Computed values

cubic Ag (110)/orthorhombic AgCu$_2$PS$_4$ (010) stack by r²SCAN+rVV10 (remark: this method failed a lab check: work of separation) -> interface separation energy 0.834 J m⁻²
tetragonal CsN$_3$ (101)/orthorhombic ZnGeN$_2$ (100) stack by r²SCAN+rVV10 -> interface separation energy 0.73 J m⁻², shortest distance across the interface 1.97 angstrom, interface dipole Δ -0.83 eV
C2/m Sb2AsS2(20-1) on F-43m InP(100) by r²SCAN+rVV10 -> interface separation energy 0.65 J m⁻², shortest distance across the interface 2.55 angstrom, interface dipole Δ -0.25 eV
orthorhombic LaGaO$_3$ (001)/tetragonal Cu$_2$HgGeS$_4$ (110) stack by r²SCAN+rVV10 -> interface separation energy 0.80 J m⁻², shortest distance across the interface 1.90 angstrom, interface dipole Δ -0.05 eV
cubic PbS (100)/tetragonal Sr$_2$TiO$_4$ (001) stack by r²SCAN+rVV10 -> interface separation energy 0.59 J m⁻², shortest distance across the interface 2.38 angstrom, interface dipole Δ 1.68 eV
P-6m2 MoC(10-11) on P4/nmm SnO(001) by r²SCAN+rVV10 (remark: this method failed a lab check: work of separation) -> interface separation energy 1.32 J m⁻²
cubic TbZn (100)/cubic LaRh$_2$ (100) stack by r²SCAN+rVV10 -> interface separation energy 3.44 J m⁻², shortest distance across the interface 2.41 angstrom, contact potential difference Φ(TbZn) − Φ(LaRh$_2$) 0.29 eV
tetragonal TaO$_2$ (100)/rhombohedral MgCN$_2$ (11$\bar{2}$0) stack, lattice match 4 by r²SCAN+rVV10 (remark: this method failed a lab check: work of separation) -> interface separation energy 1.07 J m⁻²
TiO$_2$ (110) (P4$_2$/mnm)/rhombohedral Ag$_3$AsSe$_3$ (11$\bar{2}$0) stack, lattice match 2 by r²SCAN+rVV10 -> interface separation energy 0.624 J m⁻², shortest distance across the interface 2.28 angstrom, interface dipole Δ 0.371 eV
Fm-3m NaCl(100) on Pa-3 PtP2(110), fit 4 by r²SCAN+rVV10 -> interface separation energy 0.276 J m⁻², shortest distance across the interface 2.69 angstrom, interface dipole Δ -1.28 eV
cubic ZnTe (111)B/rhombohedral La$_2$GeI$_2$ (0001) stack by r²SCAN+rVV10 -> interface separation energy 0.241 J m⁻², shortest distance across the interface 2.77 angstrom, interface dipole Δ 1.02 eV
cubic ScAl$_3$ (100)/orthorhombic GeF$_2$ (011) stack by r²SCAN+rVV10 (remark: this method failed a lab check: work of separation) -> interface separation energy 1.30 J m⁻²
film of Cu (111) on SnO$_2$ (101) (rutile type) by r²SCAN+rVV10 (remark: this method failed a lab check: a work of adhesion's change between two substrates) -> work of interfacial separation per unit area 1.78 J m⁻², metal–substrate work of adhesion W$_a$ (not exceeding 2σ_metal) 1.78 J m⁻², wetting angle 92 °
rhombohedral Sb$_2$Te$_3$ (0001)/orthorhombic MgSiN$_2$ (010) stack by r²SCAN+rVV10 -> interface separation energy 0.391 J m⁻², shortest distance across the interface 2.98 angstrom, interface dipole Δ -0.202 eV
Fm-3m SnTe(110) on Fd-3m Ge(110), fit 2 by r²SCAN+rVV10 -> interface separation energy 0.889 J m⁻², shortest distance across the interface 2.70 angstrom, interface dipole Δ -0.458 eV
cubic Co$_2$MnAl (110)/tetragonal AlInAs$_2$ (100) [zincblende (110)] stack by r²SCAN+rVV10 (remark: this method failed a lab check: work of separation) -> interface separation energy 2.34 J m⁻²
orthorhombic Ca$_3$AsN (100)/tetragonal BaTiO$_3$ (110) stack by r²SCAN+rVV10 -> interface separation energy 1.24 J m⁻², shortest distance across the interface 2.22 angstrom, interface dipole Δ -1.26 eV
orthorhombic Ba$_2$In$_2$O$_5$ (100)/cubic InP (110) stack, lattice match 2 by r²SCAN+rVV10 -> interface separation energy 1.92 J m⁻², shortest distance across the interface 2.05 angstrom, interface dipole Δ -0.728 eV
film of CuZn (110) on Zr-terminated CaZrO$_3$ (010) (orthorhombic perovskite type) by r²SCAN+rVV10 (remark: this method failed a lab check: a work of adhesion's change between two substrates) -> work of interfacial separation per unit area 1.03 J m⁻², metal–substrate work of adhesion W$_a$ (not exceeding 2σ_metal) 1.03 J m⁻², wetting angle 111 °
film of Rh (111) on SrMoO$_4$ (112) (scheelite type) by r²SCAN+rVV10 (remark: this method failed a lab check: a work of adhesion's change between two substrates) -> work of interfacial separation per unit area 0.940 J m⁻², metal–substrate work of adhesion W$_a$ (not exceeding 2σ_metal) 0.940 J m⁻², wetting angle 130 °
tetragonal CuMnAs (100)/orthorhombic TiSi (001) stack by r²SCAN+rVV10 -> interface separation energy 2.44 J m⁻², shortest distance across the interface 2.31 angstrom, contact potential difference Φ(CuMnAs) − Φ(TiSi) 0.352 eV
rhombohedral Ga$_2$O$_3$ (01$\bar{1}$2)/cubic Cu$_3$TaS$_4$ (110) stack by r²SCAN+rVV10 -> interface separation energy 0.673 J m⁻², shortest distance across the interface 1.91 angstrom, interface dipole Δ -0.983 eV
tetragonal AlGaAs$_2$ (100) [zincblende (110)]/tetragonal ZnGeAs$_2$ (110) stack by r²SCAN+rVV10 -> interface separation work (W$_{sep}$) 1.81 J m⁻², minimum film–substrate interatomic distance 2.42 angstrom, interface dipole Δ -0.13 eV
orthorhombic GeS (001)/cubic BaSnO$_3$ (110) stack by r²SCAN+rVV10 -> interface separation energy 0.68 J m⁻², shortest distance across the interface 1.83 angstrom, interface dipole Δ -0.49 eV